{"formula": "Cu", "sg": "Cmcm", "xc": "DFT-PBE", "unit cell volume [Å³]": 50.41, "number of atoms in the cell": 4, "volume per atom [Å³]": 12.60}
{"formula": "orthorhombic Rh7Sn3B2", "sg": "Cmmm", "xc": "DFT-r2SCAN", "unit-cell volume [Å³]": 345.8, "number of formula units Z": 2}
{"formula": "rhombohedral CoGeO3", "sg": "R-3", "xc": "DFT-r2SCAN", "cell volume V (hexagonal axes) [Å³]": 294.6, "number of formula units Z": 6, "volume per atom [Å³]": 9.820}
{"formula": "orthorhombic Pb3ZrTi2O9", "sg": "Cmmm", "xc": "DFT-r2SCAN", "unit-cell volume (Z = 2) [Å³]": 389.4}
{"formula": "In2SiF6", "sg": "C2/m", "xc": "DFT-r2SCAN", "conventional cell volume (18 atoms) [Å³]": 287.6, "volume per atom [Å³]": 15.98}
{"formula": "SiO2", "sg": "C2/c", "xc": "DFT-PBEsol", "unit-cell volume (24 atoms) [Å³]": 357.9}
{"formula": "TaNi2Ge3", "sg": "P4/mmm", "xc": "DFT-r2SCAN", "conventional cell volume (6 atoms) [Å³]": 85.71, "volume per atom [Å³]": 14.29}
{"formula": "ScAl2Si", "sg": "I-4m2", "xc": "DFT-PBEsol", "unit-cell volume (Z = 2) [Å³]": 129.5, "volume per atom [Å³]": 16.18}
{"formula": "rhombohedral In3GaP3Sb", "sg": "R3m", "xc": "DFT-PBEsol", "unit cell volume (hexagonal axes) [Å³]": 626.9, "number of formula units Z": 3}
{"formula": "orthorhombic BaPdGe3", "sg": "Fmm2", "xc": "DFT-HSE06", "unit cell volume [Å³]": 433.1, "number of formula units Z": 4}
{"formula": "tetragonal YB2", "sg": "I4/mmm", "xc": "DFT-PBEsol", "cell volume [Å³]": 89.96, "number of atoms in the cell": 6}
{"formula": "trigonal TaMo2S3Se3", "sg": "P3m1", "xc": "PBE+D3(BJ)", "cell volume V (Z = 1) [Å³]": 168.6}
{"formula": "hexagonal NpPd3", "sg": "P63/mmc", "xc": "DFT-PBEsol", "unit cell volume (Z = 4) [Å³]": 270.4}
{"formula": "Si2Se3O", "sg": "C2", "xc": "PET-MAD-S 1.6 (machine-learned potential)", "cell volume V [Å³]": 287.0, "number of atoms in the cell": 12}
{"formula": "orthorhombic LaZrAgN", "sg": "Cmcm", "xc": "DFT-r2SCAN", "volume of the unit cell (Z = 4) [Å³]": 314.3, "volume per atom [Å³]": 19.64}
{"formula": "monoclinic Sn2Ge3Te5", "sg": "C2/m", "xc": "DFT-PBE", "unit-cell volume [Å³]": 584.3, "number of formula units Z": 2}